DFT results

compound; symmetry; system; method; remark; result; experiment
Sr2SnSe3F2; Pnma; 300 K; r²SCAN; -; "lattice thermal conductivity 0.99 W/(m K); isotopically pure lattice thermal conductivity 1.0 W/(m K); lattice thermal conductivity in 100 nm grains 0.83 W/(m K); lattice thermal diffusivity 0.58 mm²/s; isochoric heat capacity 1.71 MJ/(m³ K); heat capacity weighted anharmonic linewidth percent of frequency 4.6"; -
Ba2VN3; Cmce; at 600 K; r²SCAN; -; "lattice thermal conductivity 1.2 W/(m K); isotopically pure lattice thermal conductivity 1.2 W/(m K); lattice thermal conductivity in 100 nm grains 1.2 W/(m K); lattice thermal diffusivity 0.59 mm²/s; isochoric heat capacity 2.10 MJ/(m³ K); heat capacity weighted anharmonic linewidth percent of frequency 6.6"; -
fcc Ni; -; 600 K; r²SCAN; "metallic, and in good metals electrons carry most of the heat; by PBEsol, their part is 430 W/(m K) at 300 K; the lattice part leaves out scattering by electrons, so may be too high"; "lattice thermal conductivity 17 W/(m K); isotopically pure lattice thermal conductivity 19 W/(m K); lattice thermal conductivity in 100 nm grains 15 W/(m K); lattice thermal diffusivity 4.5 mm²/s; isochoric heat capacity 3.85 MJ/(m³ K); heat capacity weighted anharmonic linewidth percent of frequency 1.4"; -
Zn3MnSe4; I-42m; 300 K; r²SCAN; -; "lattice thermal conductivity (a) 13 W/(m K); lattice thermal conductivity (b) 13 W/(m K); lattice thermal conductivity (c) 13 W/(m K)"; -
BaVO3Cl; Pnma; 600 K; r²SCAN; -; "lattice thermal conductivity (a) 0.90 W/(m K); lattice thermal conductivity (b) 2.7 W/(m K); lattice thermal conductivity (c) 0.68 W/(m K)"; -
NbPd2; Immm; 600 K; r²SCAN; "metallic, and in good metals electrons carry most of the heat; by r2SCAN, their part is 59 W/(m K) at 300 K; the lattice part leaves out scattering by electrons, so may be too high"; "lattice thermal conductivity 5.8 W/(m K); isotopically pure lattice thermal conductivity 5.9 W/(m K); lattice thermal conductivity in 100 nm grains 5.0 W/(m K); lattice thermal diffusivity 2.2 mm²/s; isochoric heat capacity 2.63 MJ/(m³ K); heat capacity weighted anharmonic linewidth percent of frequency 1.7"; -
CsAuO; I4/mmm; at 300 K; r²SCAN+rVV10; -; "lattice thermal conductivity 1.5 W/(m K); isotopically pure lattice thermal conductivity 1.5 W/(m K); lattice thermal conductivity in 100 nm grains 1.2 W/(m K); lattice thermal diffusivity 1.1 mm²/s; isochoric heat capacity 1.42 MJ/(m³ K); heat capacity weighted anharmonic linewidth percent of frequency 2.5"; -
ZnCo(PO4)(OH); P-1; 300 K; r²SCAN+U; -; "lattice thermal conductivity 4.5 W/(m K); isotopically pure lattice thermal conductivity 4.5 W/(m K); lattice thermal conductivity in 100 nm grains 3.3 W/(m K); lattice thermal diffusivity 2.0 mm²/s; isochoric heat capacity 2.28 MJ/(m³ K); heat capacity weighted anharmonic linewidth percent of frequency 3.3"; -
Cu2ZnSiSe4; I-4; at 300 K; r²SCAN; -; "lattice thermal conductivity (a) 4.8 W/(m K); lattice thermal conductivity (b) 4.8 W/(m K); lattice thermal conductivity (c) 4.8 W/(m K)"; -
Lu(SeO3)Cl; Pnma; 600 K; r²SCAN; -; "lattice thermal conductivity 1.3 W/(m K); isotopically pure lattice thermal conductivity 1.3 W/(m K); lattice thermal conductivity in 100 nm grains 1.1 W/(m K); lattice thermal diffusivity 0.58 mm²/s; isochoric heat capacity 2.18 MJ/(m³ K); heat capacity weighted anharmonic linewidth percent of frequency 6.3"; -
Ca4VF10; C2/m; at 300 K; r²SCAN+U; -; "lattice thermal conductivity 4.0 W/(m K); isotopically pure lattice thermal conductivity 4.0 W/(m K); lattice thermal conductivity in 100 nm grains 3.5 W/(m K); lattice thermal diffusivity 1.4 mm²/s; isochoric heat capacity 2.77 MJ/(m³ K); heat capacity weighted anharmonic linewidth percent of frequency 5.8"; -
AlN; R3m; at 300 K; r²SCAN; -; "lattice thermal conductivity 230 W/(m K); isotopically pure lattice thermal conductivity 230 W/(m K); lattice thermal conductivity in 100 nm grains 82 W/(m K); lattice thermal diffusivity 96 mm²/s; isochoric heat capacity 2.38 MJ/(m³ K); heat capacity weighted anharmonic linewidth percent of frequency 0.18"; AlN (P63mc): thermal conductivity = 170 W/(m K) (manufacturer's data)
ZnNiSnO4; Imma; 300 K; r²SCAN+U; -; "lattice thermal conductivity (a) 22 W/(m K); lattice thermal conductivity (b) 28 W/(m K); lattice thermal conductivity (c) 23 W/(m K)"; -
CaMg14CoO16; P4/mmm; 600 K; r²SCAN+U; -; "lattice thermal conductivity (a) 10 W/(m K); lattice thermal conductivity (b) 10 W/(m K); lattice thermal conductivity (c) 9.5 W/(m K)"; -
GaVO4; Cmcm; 300 K; r²SCAN; -; "lattice thermal conductivity (a) 15 W/(m K); lattice thermal conductivity (b) 12 W/(m K); lattice thermal conductivity (c) 11 W/(m K)"; -
MgTe; R-3m; 600 K; r²SCAN+rVV10; -; "lattice thermal conductivity (a) 4.0 W/(m K); lattice thermal conductivity (b) 4.0 W/(m K); lattice thermal conductivity (c) 0.66 W/(m K)"; -